At the r2SCAN+rVV10 level, (H3O)2SnCl6·8H2O (space group P2_1/c, no. 14) shows a total spin moment of 0.00 μB/formula unit.
At the r²SCAN level, PrRe2SiC (space group Cmcm) (remark: 4f moments left out) shows a total spin moment of 0.00 μB/formula unit.
According to r2SCAN+rVV10, Ba5Te4Se (space group I4/m, no. 87) has a total spin moment of 0.00 μB/formula unit.
At the r2SCAN+U level, ZnNi12O6(OH)10F4 (space group Cm, no. 8) (remark: the magnetic order is undecided) shows a total spin moment of 4.00 μB/formula unit.